Na8PbSi6O18 (space group R-3m) was studied in r2SCAN, where its energy above hull equals 0.0 meV/atom, its cohesive energy equals 5.26 eV/atom, its density equals 3.46 g/cm³ and its formation energy with spin-orbit coupling equals -2.505 eV/atom. Y3Ni4B4N3 (space group I4/mmm) was studied in r2SCAN, where its bulk modulus equals 199 GPa. Within r2SCAN, CaPt4Ge2 (space group P42/mnm) is found to have an interband ε2 (0.5 eV) of 58, an interband ε2 (0.75 eV) of 43, an interband ε2 (1 eV) of 29, an interband ε2 (1.25 eV) of 20, an interband ε2 (1.5 eV) of 24 and an interband ε2 (2 eV) of 22. Within r2SCAN, a neutral vacant antimony site (VSb) in IrSb (space group P63/mmc) (Sb-rich) is found to have a unrelaxed formation energy of 2.97 eV. CaAgBi(210) surface (space group Pnma) was studied in r2SCAN+rVV10, where its surface ionization energy equals 4.2 eV. V6Mo (space group R-3) (+3% biaxial strain in the (0001) plane) was studied in r2SCAN, where its volume equals 14 Å³/atom. Ba3Hf2O7 (space group I4/mmm) was studied in r2SCAN, where its electron Frohlich coupling equals 2.57, its electron polaron binding equals 168 meV and its mean longitudinal polar phonon equals 63 meV. Within r2SCAN, Ca5Fe6O14 (space group Cmc21) is found to have a shear modulus of 32 GPa and a Young's modulus of 86 GPa. Within r2SCAN, TaMo2Te4(001) surface (space group P-1) is found to have a surface energy of 0.3 J/m2. A neutral S vacancy in MgS2O7 (space group P-1) (site 2i at 0.0 0.64 0.27, S-rich) was studied in r2SCAN, where its change of net moment equals 0.0 μB. Within r2SCAN+rVV10, BiCdO2Cl (space group P21/m) is found to have a bulk modulus of 58 GPa. Within r2SCAN+rVV10, Cu3NbTe3Se (space group R3m) is found to have a bulk over shear modulus of 1.53, a longitudinal sound speed of 3.43 km/s, a transverse sound speed of 2.03 km/s, a mean sound speed of 2.25 km/s, a Debye temperature of 229 K and a minimum lattice thermal conductivity of 0.49 W/(m K). Lu2S3 (space group Pnma) was studied in r2SCAN, where its volume equals 20 Å³/atom. Within r2SCAN, CaNiCu (space group Cm) is found to have a resistivity times mean free path along worst axis of 18.3 ×10⁻¹⁶ Ω m². Sr2Pt4In3 (space group Cmce) was studied in r2SCAN, where its unscreened plasma energy of free electrons equals 3.62 eV, its least unscreened plasma energy over polarisations equals 3.22 eV, its lowest plasmon equals 12.00 eV, its plasmonic quality −ε1/ε2 at 633 nm equals 0.57, its sunlight absorbed by an opaque piece equals 36 % and its daylight through a 10 nm film equals 35 %. AgGa3As2Se2 (space group Fmm2) was studied in r2SCAN, where its energy of formation equals -0.4 eV/atom. Cs3AuO (cesium auride oxide) (space group P63/mmc) was studied in r2SCAN+rVV10, where its electron density of states mass equals 1.3 m_e, its effective density of conduction states at 300 K equals 3.9e+19 per cm³, its distance to the next conduction band equals 0.34 eV, its hole mass equals 14 m_e, its hole density of states mass equals 16 m_e and its effective density of valence states at 300 K equals 1.6e+21 per cm³. Within HSE06, AuPu(PO4)2 (space group C2/m) is found to have a calculated least direct gap of 1.24 eV. Within r2SCAN+rVV10, orthorhombic titanium monosilicide (210) grown on fcc aluminum(111), fit 2 is found to have a work of separation of 2.15 J/m², a shortest distance across of 2.42 Å and a contact potential of 0.337 eV. Within r2SCAN, AgCdRhCl6 (space group P-31c) is found to have an energy of formation of -1.0 eV/atom. Within r2SCANh, LiCu15Zn8Ge8S32 (space group P-4) is found to have a volume of 19 Å³/atom. Within r2SCAN, Zr3Pd2Al (space group P4/mmm) is found to have a plasma frequency of 4.44 eV, a rms Fermi velocity of 3.93 ×10⁵ m/s, a resistivity times mean free path of 10.7 ×10⁻¹⁶ Ω m², a lowest plasma frequency of 4.43 eV, a highest plasma frequency of 4.44 eV and a resistivity times mean free path along best axis of 10.3 ×10⁻¹⁶ Ω m². Within r2SCAN, Ra3CaPb2O6 (space group P-3m1) is found to have a distance to the next valence band of 0.12 eV. Within r2SCAN, Ba2Pt2Ga (space group C2/c) is found to have a field gradient Vzz (Ba) of 14.1 ×10²¹ V/m², a field gradient's asymmetry (Ba) of 1, a quadrupole coupling size (Ba) of 80.7 MHz, a highest NQR line (Ba) of 46.6 MHz, a field gradient Vzz (Ga) of -2.91 ×10²¹ V/m² and a field gradient's asymmetry (Ga) of 0.29. SrPtSi (space group P213) was studied in r2SCAN, where its volume equals 23 Å³/atom. Neutral antisite silicon on the ruthenium sublattice (SiRu) in LiTaRuSi (space group F-43m) (32 atoms per supercell, pure elements as reference) was studied in TM (remark: doubtful), where its defect formation energy equals 4.8 eV. Within r2SCAN, ScZr2Si2 (space group P4/mbm) is found to have an energy of formation of -0.9 eV/atom. A sheet of ZrTi2Sn2S10 (space group C2/m) (2-layer) was studied in HSE06+D3(BJ), where its surface ionization energy equals 7.0 eV. Sr2YbNbO6 (space group P21/c) was studied in r2SCAN, where its sizes of spin moments (with spin-orbit coupling, Yb) equals 0.86 μB. Within r2SCAN, MgHgSe2 (space group P-4m2) (under biaxial strain of +2.4% in the (001) plane) is found to have a lowest optical phonon at the zone centre (negative if imaginary) of 41.50 cm⁻¹, a mean lattice thermal conductivity at 300 K of 1.925 W/(m K), a lattice thermal conductivity across the c axis at 300 K of 2.181 W/(m K), a lattice thermal conductivity along the c axis at 300 K of 1.414 W/(m K) and a mean lattice thermal conductivity at 300 K with a single isotope of each element of 1.945 W/(m K). SrCaSi (space group P-62m) was studied in r2SCAN, where its electrons per atom (filled shells, Si 3p) equals 4.4 and its band centre from the Fermi level (filled shells, Si 3p) equals -1.39 eV. Within HSE06, Li(NH3)At (space group P21) is found to have a calculated least direct gap of 4.21 eV, a calculated band gap with spin-orbit coupling of 3.35 eV and a calculated least direct gap with spin-orbit coupling of 3.35 eV.